First-principles data

With DFT-PBE, we obtain for Na4I3Cl (Pm-3m) a transverse speed of sound in a polycrystal of 1.688 km/s and an elastic Debye temperature of 175.9 K.